orthorhombic CaFe₂(PO₄)₂(OH) [Pbam, orthorhombic]
functional: r²SCAN+U
cell volume (60 atoms): 663.6 Å³

Be2GeSiAs2P2 [P1]
functional: HSE
unit cell volume (8 atoms): 144.2 Å³

monoclinic YPd₂Au₆ [C2/m, monoclinic]
functional: r²SCAN
unit cell volume (Z = 2): 320.2 Å³
volume per atom: 17.79 Å³

cubic RuPdAs [F4̄3m, cubic]
functional: r²SCAN
conventional cell volume (12 atoms): 189.7 Å³
volume per atom: 15.80 Å³

tetragonal In₂GaSb₃ [I4̄m2, tetragonal]
functional: r²SCAN
volume of the conventional unit cell (12 atoms): 397.0 Å³

cubic UN [Fm3̄m, cubic]
functional: PBE+D3
conventional cell volume (8 atoms): 112.6 Å³

orthorhombic Mg₂TaO₄ [Pmma, orthorhombic]
functional: r²SCAN
volume of the unit cell (Z = 4): 315.8 Å³

orthorhombic TaMoTe₄ [Pmma, orthorhombic]
functional: r²SCAN+D4
cell volume (12 atoms): 318.5 Å³
volume per atom: 26.54 Å³

rhombohedral Mg₅In [R32, rhombohedral]
functional: PW91
cell volume V (hexagonal axes): 414.8 Å³
number of formula units Z: 3
volume per atom: 23.04 Å³

orthorhombic Ba₂MgAs₂ [Cmc2₁, orthorhombic]
functional: r²SCAN+rVV10
unit cell volume (Z = 4): 645.0 Å³

beta-NbNO
functional: r²SCAN
volume of the conventional unit cell (Z = 4): 128.6 Å³

tetragonal Au₄Ge [I4/m, tetragonal]
functional: GGA-PBEsol
cell volume: 171.5 Å³
number of formula units Z: 2

tetragonal Au₂ZnSiTe₄ [I4̄, tetragonal]
functional: HSE
unit cell volume (Z = 2): 468.5 Å³

rhombohedral Na₃SbS₃ [R3c, rhombohedral]
functional: GGA-PBEsol
volume of the conventional unit cell (hexagonal axes, 42 atoms): 937.4 Å³
volume per atom: 22.32 Å³

orthorhombic La₃Ni₂Si₃ [Cmcm, orthorhombic]
functional: r²SCAN
cell volume V: 676.8 Å³
number of formula units Z: 4

C-type Gd₂O₃
functional: r²SCAN+D3
unit-cell volume (80 atoms): 1249 Å³